DFT results

DFT (r2SCAN) predicts that cubic HgBe3Se4 in P-43m, no. 215 has a frequency of the lowest Γ-point optical mode (negative values denote imaginary frequencies) of 62.88 1/cm.

PET-MAD-S 1.6 (machine-learned potential) gives rhombohedral ordered Sc0.625Ga0.375N in R-3m, no. 166 a frequency of the lowest Γ-point optical mode (negative values denote imaginary frequencies) of 65.87 1/cm, a lattice thermal conductivity at room temperature, averaged over x, y and z of 8.003 W m-1 K-1, a κ_L perpendicular to c at room temperature of 8.720 W m-1 K-1, a c-axis component of the lattice thermal conductivity tensor at room temperature of 6.568 W m-1 K-1 and a κ_l,avg (300 K, no isotope scattering) of 8.028 W m-1 K-1.